Calculated properties

## N2 Sc1 Zr1 [C2/m]
DFT-HSE06 results
volume of the conventional unit cell: 92.47 Å³
number of atoms in the cell: 8

## Ga5AlN3As3 [P31m]
DFT-r2SCAN results
unit-cell volume: 198.0 Å³
number of formula units Z: 1

## Mg3Ti4GeO12 [R-3]
DFT-r2SCAN results
cell volume V (hexagonal axes): 1368 Å³
number of atoms in the cell: 120
volume per atom: 11.40 Å³

## Hf1 Si6 Ta2 [C222]
DFT-PBEsol results
cell volume V: 265.0 Å³
number of formula units Z: 2